Computed values

As solute in (001)-oriented Si (+1.2% strain) in contact with Sb at Δμ = −0.48 eV by VASP (PBE) -> surface energy 0.780 J/m², clearing potential -0.944 eV, distance to a phase boundary 0.42 eV, segregation energy -1.11 eV